First-principles data

formula  symmetry  functional  result
inverse perovskite Ba₃PbO  -  GGA-PBEsol  unit cell volume 158.4 Å³; number of atoms in the cell 5; volume per atom 31.67 Å³
SrPb2As2  P-3m1  GGA-PBEsol  unit cell volume 149.6 Å³; number of atoms in the cell 5; volume per atom 29.92 Å³
CuInO2  P3m1  GGA-PBE  unit-cell volume (4 atoms) 58.20 Å³
BP  P6₃/mmc  DFT-LDA  unit cell volume 61.98 Å³; number of formula units Z 2
LiAg₃Cl₄  I4̄2m  SOGGA  unit-cell volume (Z = 2) 379.3 Å³
Ga₆P₂As₃Sb  Cm  GFN1-xTB (tight binding)  unit cell volume (24 atoms) 581.0 Å³
RbHg₄As₃  P4/mmm  GGA-PBEsol  unit-cell volume 193.6 Å³; number of formula units Z 1
CaLu2Au3  P4/mmm  PET-MAD-S 1.6 (machine-learned potential)  unit cell volume (6 atoms) 133.0 Å³